Within r²SCAN+U, SrMn(SeO3)2 (space group P21/c) is found to have a total magnetic moment of 0.00 μB/formula unit.